Computed values

Tl₃Mg₂CdF₉ [P3̄m1] / r2SCAN meta-GGA / first-neighbor distance r(Mg–F): 2.00 angstrom / first-neighbor distance r(Cd–F): 2.23 angstrom / first-neighbor distance r(Tl–F): 2.92 angstrom
D019 Ni₃In / r2SCAN meta-GGA / Ni–Ni nearest-neighbor distance: 2.48 angstrom / first-neighbor distance r(Ni–In): 2.65 angstrom
K2NiF4-type Rb₂ZnF₄ / r2SCAN meta-GGA / first-neighbor distance r(Zn–F): 2.01 angstrom / first-neighbor distance r(Rb–F): 2.83 angstrom
FeRh₈ [I4/mmm] / r2SCAN meta-GGA / Rh–Rh nearest-neighbor distance: 2.66 angstrom / first-neighbor distance r(Fe–Rh): 2.67 angstrom
BaCa₅Zn₆ [Cmmm] / r2SCAN meta-GGA / first-neighbor distance r(Ca–Zn): 3.11 angstrom / first-neighbor distance r(Ba–Zn): 3.32 angstrom
monoclinic Bi₅O₇I / r2SCAN+rVV10 / first-neighbor distance r(Bi–O): 2.07 angstrom / first-neighbor distance r(O–I): 3.63 angstrom
Y₂Bi [I4/mmm] / r2SCAN+rVV10 / first-neighbor distance r(Y–Bi): 3.17 angstrom / Y–Y nearest-neighbor distance: 3.20 angstrom
Ce₄CNCl₂ [P2/m] / r2SCAN meta-GGA / first-neighbor distance r(Ce–N): 2.52 angstrom / first-neighbor distance r(Ce–C): 2.54 angstrom / first-neighbor distance r(Ce–Cl): 3.06 angstrom
C24H22K2O12P4 [P-1] / r2SCAN+rVV10 / first-neighbor distance r(H–O): 1.02 angstrom / first-neighbor distance r(H–C): 1.08 angstrom / C–C nearest-neighbor distance: 1.38 angstrom / first-neighbor distance r(P–O): 1.50 angstrom / first-neighbor distance r(K–O): 2.66 angstrom
CsThMo2O8Cl [P21/c] / r2SCAN meta-GGA / first-neighbor distance r(Mo–O): 1.71 angstrom / first-neighbor distance r(Th–O): 2.39 angstrom / first-neighbor distance r(Th–Cl): 2.83 angstrom / first-neighbor distance r(Cs–O): 3.12 angstrom
Y₆NiSn₂ [P6̄2m] / r2SCAN meta-GGA / first-neighbor distance r(Y–Ni): 2.84 angstrom / first-neighbor distance r(Y–Sn): 3.25 angstrom
Sr₂CaCu₉ [R3̄m] / r2SCAN meta-GGA / Cu–Cu nearest-neighbor distance: 2.47 angstrom / first-neighbor distance r(Ca–Cu): 3.02 angstrom / first-neighbor distance r(Sr–Cu): 3.06 angstrom
Y5Ni2Al3 [Cmcm] / r2SCAN meta-GGA / first-neighbor distance r(Ni–Al): 2.40 angstrom / first-neighbor distance r(Y–Ni): 2.73 angstrom / first-neighbor distance r(Y–Al): 3.07 angstrom
Cu₂AlS₃ [Imm2] / r2SCAN meta-GGA / first-neighbor distance r(Al–S): 2.25 angstrom / first-neighbor distance r(Cu–S): 2.25 angstrom
Ta₃Nb₄Co₆ [R3̄m] / r2SCAN meta-GGA / Co–Co nearest-neighbor distance: 2.42 angstrom / first-neighbor distance r(Ta–Co): 2.53 angstrom / Nb–Nb nearest-neighbor distance: 2.57 angstrom
ScTiCu [P4/nmm] / r2SCAN meta-GGA / first-neighbor distance r(Ti–Cu): 2.63 angstrom / first-neighbor distance r(Sc–Cu): 2.84 angstrom
TiMn₅Al₄ [P4/mmm] / r2SCAN meta-GGA / first-neighbor distance r(Mn–Al): 2.63 angstrom / first-neighbor distance r(Ti–Mn): 2.64 angstrom
LaFeRuGe₂ [I4̄m2] / r2SCAN meta-GGA / first-neighbor distance r(Fe–Ge): 2.46 angstrom / first-neighbor distance r(Ru–Ge): 2.46 angstrom / first-neighbor distance r(La–Ge): 3.21 angstrom
Ca2Pd4GeAs3 [P-4m2] / r2SCAN meta-GGA / first-neighbor distance r(Pd–As): 2.44 angstrom / first-neighbor distance r(Pd–Ge): 2.53 angstrom / first-neighbor distance r(Ca–As): 3.22 angstrom
Tl2MgVCl6 [P21/c] / r2SCAN+U / first-neighbor distance r(Mg–Cl): 2.50 angstrom / first-neighbor distance r(V–Cl): 2.51 angstrom / first-neighbor distance r(Tl–Cl): 3.26 angstrom
BeCoI4 [I-4] / r2SCAN+U+rVV10 / first-neighbor distance r(Be–I): 2.42 angstrom / first-neighbor distance r(Co–I): 2.61 angstrom
C₁₂H₂₂N₄O₁₀ [P1̄] / r2SCAN+rVV10 / first-neighbor distance r(H–O): 0.98 angstrom / first-neighbor distance r(H–N): 1.04 angstrom / first-neighbor distance r(C–H): 1.08 angstrom / first-neighbor distance r(C–O): 1.25 angstrom
NaOs(PO₄)₂ [C2/m] / r2SCAN meta-GGA / first-neighbor distance r(P–O): 1.47 angstrom / first-neighbor distance r(Os–O): 1.92 angstrom / first-neighbor distance r(Na–O): 2.33 angstrom
La4NTeSe2 [Cmcm] / r2SCAN+rVV10 / first-neighbor distance r(La–N): 2.31 angstrom / first-neighbor distance r(La–Se): 3.01 angstrom / first-neighbor distance r(La–Te): 3.35 angstrom